Simulation summary

C14H18Ag2Cl4N2 (C2/m, monoclinic), -1.5% (001) biaxial strain by rVV10 => energy relative to the unstrained structure 0.500 meV/atom, average in-plane normal stress (+ tensile, − compressive) -0.497 GPa
Na2SiSeO6 (R3), +0.75% biaxial strain in the (11-20) plane by r²SCAN => energy relative to the unstrained structure 0.813 meV/atom, average in-plane normal stress (+ tensile, − compressive) 1.626 GPa
MgCaO2 (Pmmn, orthorhombic), +0.8% (001) biaxial strain by BLYP => energy relative to the unstrained structure 1.129 meV/atom, average in-plane normal stress (+ tensile, − compressive) 2.064 GPa
AgInSe2 (P42/m), +1% uniaxial strain along [100], other dimensions held by PBEsol => energy relative to the unstrained structure 0.067 meV/atom, longitudinal stress in uniaxial tension (+) or compression (−) 0.102 GPa
TlCs4Cl5 (I4, tetragonal), -2.4% [100] uniaxial strain by LDA => energy relative to the unstrained structure 1.787 meV/atom, longitudinal stress in uniaxial tension (+) or compression (−) -0.623 GPa
HgZn7Se7Te (P3m1, trigonal), +2% [0001] uniaxial strain by r²SCAN => energy relative to the unstrained structure 2.833 meV/atom, longitudinal stress in uniaxial tension (+) or compression (−) 1.967 GPa
Co5USi3 (P4/mmm, tetragonal), +2.25% (001) biaxial strain by MACE-MPA-0 (machine-learned potential) => energy relative to the unstrained structure 6.271 meV/atom, average in-plane normal stress (+ tensile, − compressive) 3.524 GPa
Sn3Ba2O8 (C2/m, monoclinic), -0.75% (001) biaxial strain by SevenNet-l3i5 (machine-learned potential) => energy relative to the unstrained structure 0.699 meV/atom, average in-plane normal stress (+ tensile, − compressive) -0.887 GPa